DFT-r2SCAN predicts that Pd5Al6 (P-3m1) has a unit cell volume of 165.2 Å³ and a number of atoms in the cell of 11.
r2SCAN+rVV10 predicts that LaHfO2(AsO4) (P-1) has a unit-cell volume of 909.4 Å³ and a number of formula units Z of 8.
PET-OMAD-S (machine-learned potential) predicts that InAl7N2P6 (Pmm2) has a cell volume V of 287.8 Å³, a number of formula units Z of 1 and a volume per atom of 17.99 Å³.
r2SCAN+rVV10 gives BaHfSe3 (P63/mmc) a cell volume V (Z = 2) of 280.2 Å³.